Calculated properties

Formula & Space group & Theory & Remark & Result \\
\hline
RhLa3Se2 & P-3m1 & the RPA on formation and cohesion (on r2SCAN's orbitals) & - & compound formation energy from RPA total energies -1.59 eV/atom \\
In3HgBa2 & Cm & the RPA on formation and cohesion (on r2SCAN's orbitals) & from fcc In & compound formation energy from RPA total energies -0.55 eV/atom \\
SrS2C2N2 & C2/c & the RPA on formation and cohesion (on r2SCAN's orbitals) & - & compound formation energy from RPA total energies -0.54 eV/atom; cohesive energy E_coh from ACFDT-RPA 4.93 eV/atom \\
BeSr2N2 & I4/mmm & the RPA on formation and cohesion (on r2SCAN's orbitals) & - & compound formation energy from RPA total energies -0.95 eV/atom; cohesive energy E_coh from ACFDT-RPA 4.11 eV/atom \\
Pt3Ge4 & R-3m & the RPA on formation and cohesion (on r2SCAN's orbitals) & - & compound formation energy from RPA total energies -0.32 eV/atom; cohesive energy E_coh from ACFDT-RPA 4.92 eV/atom \\
In2PbS4 & Pnma & the RPA on formation and cohesion (on r2SCAN's orbitals) & from fcc In & compound formation energy from RPA total energies -0.74 eV/atom \\